Simulation summary

cubic TiCa6O8 in Fm-3m, #225, neutral O self-interstitial, 30-atom cell, from the pure elements / r²SCAN / formation energy E_f: 0.6 eV
ZrNbCu2Si4 in P4mm / r²SCAN / Drude plasma energy ħΩ_p: 3.02 eV / rms electron group velocity at EF: 5.34 ×10⁵ m/s / product of electrical resistivity ρ and carrier mean free path λ: 30.1 ×10⁻¹⁶ Ω m² / ωp,min: 1.59 eV / ħω_p (max): 3.52 eV / resistivity scaling figure of merit ρλ for the best axis: 22.4 ×10⁻¹⁶ Ω m²
3R-WS2 in R3m, P on S's site, site 3a at 0 0 0.42 / HSE06 / acceptor level (0/1−) above Ev: 0.09 eV / acceptor level (0/1−) below Ec: 1.51 eV
triclinic Ho2ZnS2O14Te2 in P-1, #2 / r²SCAN / elastic constant C45: 4.6 GPa / elastic constant C46: -3.0 GPa / elastic constant C56: 7.5 GPa
triclinic Ba2C4O4N4 in P-1, #2 / r2SCAN shifted to the HSE06 gap / refractive index n (λ → ∞): 1.79 / high-frequency relative permittivity: 3.21 / n(589 nm): 1.82 / static electronic birefringence: 0.353 / Δn(589 nm): 0.379 / Abbe's number: 38
triclinic C13H8ClF2NO in P-1, #2 / r2SCAN+rVV10 / me*: 3.60 m_e
monoclinic W2InCuO8 in C2/c, #15 / r²SCAN / me*: 1.90 m_e
hexagonal GaI3O9 in P6_3, #173, hole transport / HSE06 + SOC (remark: The holes are so heavy that they may hop rather than move in bands, which the calculation assumes) / peak thermoelectric power factor per relaxation time at 300 K: 6.9 ×10¹⁰ W/(m K² s) / peak thermoelectric power factor per relaxation time at 600 K: 9.4 ×10¹⁰ W/(m K² s) / peak thermoelectric power factor per relaxation time at 900 K: 11 ×10¹⁰ W/(m K² s)